Computed values

At the PBEsol level, GaAlSe2 [Pnma] shows a softest optical mode frequency at q = 0 (negative if unstable) of 29.20 cm⁻¹, a mean clamped-ion dielectric constant of 10.85, a Tr(κL)/3 at 300 K of 1.454 W m⁻¹ K⁻¹, a directionally averaged lattice thermal conductivity at 300 K without isotope scattering of 1.463 W m⁻¹ K⁻¹ and a zero-frequency electronic refractive index (directional average) of 3.294.